DFT results

r2SCAN gives V₂MoMn₃ (P4/mmm, #123) a crystal density of 7.44 g/cm³.
r2SCAN predicts that Y₃ZnNiCuAl₃ (P-6, #174) has a resistivity ρ at 300 K of 40.8 μΩ cm.
r2SCAN gives LaPt₂GaAl (I-4m2, #119) a number of electrons in occupied 4s states per Ga atom of 1.1, an EF-referenced center of mass of the occupied Ga 4s partial DOS of -6.98 eV, a number of electrons in occupied 4p states per Ga atom of 2.1, an EF-referenced center of mass of the occupied Ga 4p partial DOS of -3.63 eV, a number of electrons in occupied 3p states per Al atom of 2.0 and an EF-referenced center of mass of the occupied Al 3p partial DOS of -3.63 eV.
r2SCAN gives TaMnPt₂ (I4/mmm, #139) a modulus of elasticity in shear of 110 GPa, a Young's modulus (Y) of 284 GPa, a Poisson ratio (ν) of 0.29, a crystal density of 17.1 g/cm³, a bulk modulus of 225 GPa and an AU of 0.67.
r2SCAN+SOC predicts that the Ir(Cu) defect in Cu₂Al₃ (P-3m1, #164) (sublattice concentration 1/12) (remark: doubtful) has a substitution energy of -2.54 eV.
r2SCAN gives CsMgAsO₄ (R-3, #148) an electric field gradient Vzz at Cs of 0.141 ×10²¹ V/m², a Cs quadrupolar asymmetry parameter ηQ of 0.00, a size of the Cs NMR quadrupolar coupling CQ of 0.012 MHz, a highest Cs NQR frequency of 0.003 MHz, an electric field gradient Vzz at Mg of 0.063 ×10²¹ V/m² and a Mg quadrupolar asymmetry parameter ηQ of 0.00.
AFQMC on cohesion (against r2SCAN) gives Sc₂OSe₂ (C2/m, #12) an AFQMC correction to the cohesive energy of -0.07 eV/atom.
r2SCAN gives Ag4Zn2Si2Se3S5 (P1) (+4.5% uniaxial strain along [100], other dimensions held) an ε(0) of 9.8.
r2SCAN predicts that MnNi₂Ir (P4/mmm, #123) has an imaginary part of the interband dielectric function at 3 eV of 20 and an imaginary part of the interband dielectric function at 5 eV of 5.6.
PBEsol+DMFT predicts that Co₃AlCu₃ (Imm2, #44) has a maximum dynamically screened moment of a d shell in the paramagnetic state of 0.959 μ_B, a maximum short-time (τ = 0) d-shell moment of 1.640 μ_B and a quasiparticle mass renormalisation of 2.598.
r2SCAN+rVV10 gives Sc₃SbTe₂ (Immm, #71) a modulus of elasticity in shear of 37.6 GPa, a Young's modulus (Y) of 95.5 GPa, a Poisson ratio (ν) of 0.27, a crystal density of 5.62 g/cm³, a bulk modulus of 69.3 GPa and an AU of 1.5.
r2SCAN+rVV10 with HSE06 band edges predicts that HoN (100) with an Ag (111) overlayer (remark: this method failed a lab check: a barrier's change between two metals on one substrate; 4f levels left out) has an n-type barrier height of -0.0999 eV and a p-type barrier height of 0.929 eV.